compound  space group  theory  remark  calculated onset–gap separation (E_onset − E_gap) [eV]  absorption threshold for vertical transitions at α = 10 μm⁻¹ [eV]  direct contribution to the absorption coefficient at 589 nm [per μm]  theoretical maximum power conversion efficiency of a 0.5 μm thick solar cell from direct absorption [%]
tetragonal PmAgCr2O8  I-4m2  r2SCAN shifted to the HSE06 gap  4f levels left out  0.44  3.27  0.00  3.8